Compound  Space group  Theory  Result
MgO2Zn  Cm  DFT-PBE  volume of the conventional unit cell 294.6 Å³; number of atoms in the cell 24; volume per atom 12.28 Å³
CaGaO4Y  Pnma  DFT-HSE06  cell volume (Z = 4) 337.1 Å³